Calculated properties

CdS₆I₂ (C2/m) | r²SCAN+rVV10 | mean atoms-in-molecules (AIM) charge on Cd 0.92 e | mean atoms-in-molecules (AIM) charge on S -0.01 e | mean atoms-in-molecules (AIM) charge on I -0.44 e
bismuth molybdenum oxide Bi₁₄Mo₅O₃₆ (C2), Mo_Bi, on the 4c site with fractional coordinates (0.24, 0.0, 0.81) | r²SCAN with HSE06 band edges (remark: further charges may be stable) | (3+/2+) triple donor level above the valence band 2.40 eV | (3+/2+) triple donor level below the conduction band 1.24 eV | (2+/-) transition level above the valence band 2.82 eV | (2+/-) transition level below the conduction band 0.82 eV | (-/2-) double acceptor level above the valence band 3.25 eV | (-/2-) double acceptor level below the conduction band 0.38 eV
LaMoN3 (P21/m), +2% biaxial strain in the (001) plane, other dimensions held | GAM | computed lowest direct bandgap 1.369 eV
zircon-type TbPO₄ | r²SCAN with HSE06 band edges (remark: only lower bounds) | p-type doping limit above the VBM 0.69 eV | depth of the n-type pinning level below E_C 1.78 eV